Calculated properties

| compound | symmetry | functional | magnetic hardness parameter | bound on the energy product [kJ/m³] | spin magnetisation [T] |
|---|---|---|---|---|---|
| Sr2Ni15Cu2 | R-3m, #166 | r²SCAN with spin–orbit coupling | 2.16 | 33 | 0.41 |
| GaTiV3Se8 | R3m | r²SCAN with spin–orbit coupling | 2.02 | 13 | 0.25 |
| ScZrNi10 | Pmmm | r²SCAN with spin–orbit coupling | 1.77 | 13 | 0.26 |
| Co2Ni | Pnma, #62 | r²SCAN with spin–orbit coupling | 0.36 | 391 | 1.59 |